Computed values

r²SCAN with HSE06 band edges predicts that O vacancy in Li4SeO5 (space group C2/c) (site 8f at 0.18 0.33 0.66, in the growth that favours it most) (remark: further charges may be stable) has a formation energy at the VBM for charge state +2 of -2.75 eV, a formation energy at the VBM for charge state +1 of -0.56 eV and a formation energy at the VBM for charge state 0 of 1.82 eV.
DFT-r2SCAN predicts that Sc₃Ni₂Ga₇ (space group #65) has an unscreened intraband plasma energy of 4.26 eV, a lowest of the three principal unscreened plasma energies of 2.81 eV, a first (lowest) plasmon energy of 14.51 eV, a plasmonic quality factor −ε_1/ε_2 at 633 nm of 0.13, a percentage of solar radiation absorbed by an opaque slab of 41 % and a visible light transmittance of a 10 nm film of 27 %.
r²SCAN+U predicts that YMnF₅ (space group #15) has a per-axis rms displacement of Y atoms from equilibrium at 0 K of 0.037 Å, a per-axis rms displacement of Mn atoms from equilibrium at 0 K of 0.044 Å and a per-axis rms displacement of F atoms from equilibrium at 0 K of 0.073 Å.
r²SCAN+rVV10 shifted to the HSE06 gap gives Rb₂TcBr₆ (space group #225) a long-wavelength index of refraction of 2.06, a clamped-ion dielectric permittivity ε(∞) of 4.23, a n(589 nm) of 2.21, a direct absorption onset at α = 1 μm⁻¹ of 2.92 eV, a calculated optical absorption onset relative to E_g of 0.33 eV and a direct absorption onset at α = 10 μm⁻¹ of 3.00 eV.
DFT-r2SCAN predicts that gamma′-Pt₃Al has a density of states within about 0.2 eV of the Fermi energy of 0.651 states/eV per atom and an avg. Fermi velocity v_F of 4.017 10⁵ m/s.
r²SCAN+rVV10 with HSE06 band edges gives a rhombohedral NaInS₂(101̄4)/cubic MgSe(100) junction a valence band discontinuity ΔE_v (positive if higher in NaInS₂) of -1.08 eV and a conduction band discontinuity ΔE_c (positive if higher in NaInS₂) of -0.816 eV.
r²SCAN with HSE06 band edges predicts that V_Se in zinc-blende BeSe has an unpaired electron count at charge +2 of 0.00, an unpaired electron count at charge +1 of 1 and an unpaired electron count at charge 0 of 0.00.
DFT-r2SCAN gives Li₂SrGeSe₄ (space group #121) an average Bader volume of Li of 4.0 Å3, an average Bader volume of Sr of 20.2 Å3, an average Bader volume of Ge of 14.7 Å3 and an average Bader volume of Se of 37.8 Å3.
SOGGA gives Fe₂V₂O₇ (space group #15) (remark: doubtful: it includes the strain energy of another functional's geometry) an enthalpy of formation of -1.86 eV/atom.
DFT-r2SCAN gives C49 HfGe₂ an average linear coefficient of thermal expansion (CTE) at 1000 K of 10.9 ppm/°C and an average linear coefficient of thermal expansion (CTE) at 1300 K of 11.0 ppm/°C.
DFT-r2SCAN predicts that Ru₄PtNi (space group #6) has a volume per atom of 13.4 Å³ per atom.
DFT-r2SCAN predicts that the (010) surface of BaSrAuN (space group Cmcm) has a surface energy of 0.39 J/m^2.
PET-OMat-S (machine-learned potential) predicts that ZrNi₅Al₄ (110) (space group #123) (8.2 Å thick film) has a surface energy of 1.51 J/m^2.
r²SCAN+U+rVV10 predicts that RbZnCrCl₆ (space group #149) has an energy above the convex hull of 37 meV/atom and a calculated density of 2.82 g cm⁻³.
r²SCAN+rVV10 shifted to the HSE06 gap predicts that MgSe (space group #59) has a direct absorption onset at α = 1 μm⁻¹ of 3.73 eV, a calculated optical absorption onset relative to E_g of 0.11 eV, a direct absorption onset at α = 10 μm⁻¹ of 4.67 eV, an α at 589 nm (direct transitions only) of 0.00 per μm and an ideal PCE at 0.5 μm absorber thickness (direct transitions only) of 0.6 %.
DFT-r2SCAN predicts that Ga4Al3 (space group C2/m) has a 4s-projected local density of states at the Fermi level per eV per gallium atom of 0.096, a 4p-projected local density of states at the Fermi level per eV per gallium atom of 0.25 and a 3p-projected local density of states at the Fermi level per eV per aluminum atom of 0.22.